crystal & symmetry & method & result \\
\hline
P6₃/mmc Ti₂InN(0001)/P4/mmm iron platinum (101) interface & - & r2SCAN+rVV10 & work of separation 4.89 J/m²; shortest distance across 2.46 Å; contact potential 0.101 eV \\
Mg₅Au₂In₂ & Cmce, no. 64 & DFT-r2SCAN & electrons per atom (filled shells, Au 5d) 9.8; band centre from the Fermi level (filled shells, Au 5d) -5.21 eV; electrons per atom (filled shells, In 5s) 1.7; band centre from the Fermi level (filled shells, In 5s) -5.23 eV; electrons per atom (filled shells, In 5p) 2.9; band centre from the Fermi level (filled shells, In 5p) -2.19 eV \\
PSF₃ & Pmn2₁, no. 31 & r2SCAN+D3(BJ) & hole mass (harmonic mean over directions) 2.039 m_e \\
C₁₄H₁₀MnN₆Ni & C2/m, no. 12 & r2SCAN+rVV10 & electron mass (along b) 1.9 m_e; electron mass (at 7° from c) 2.1 m_e; electron mass (at 7° from the normal to the bc plane) 9.4 m_e \\